Calculated properties

AgPd2Al5O10H2 in R-3m was studied in r²SCAN, for the best-conducting or the mean polarisation, where its photon energy at which the interband ε2 reaches 1 for the best-conducting or the mean polarization equals 0.63 eV.

Within r²SCAN+rVV10, Rb2AgAsS4 in Fddd is found to have an effective electron mass in the c direction of 0.57 m0, an effective electron mass in the b direction of 0.58 m0 and an electron effective mass along the a axis of 0.87 m0.

K2CdSi in Cmcm was studied in r²SCAN, where its electron DOS mass mde equals 0.77 m0, its 300 K effective density of conduction-band states NC equals 1.7e+19 per cm³, its energy separation between the two lowest conduction bands equals 0.70 eV, its hole eff. mass equals 0.96 m0, its m*_DOS,h equals 1.0 m0 and its effective density of states at the valence band edge at room temperature equals 2.6e+19 per cm³.

Within r²SCAN+rVV10, a cubic TmIn3 (110)/cubic YIr2 (110) stack is found to have a separation work of 3.67 J/m^2, a shortest interatomic distance across the interface of 2.66 Å and a work function difference (TmIn3 minus YIr2) of -1.03 eV.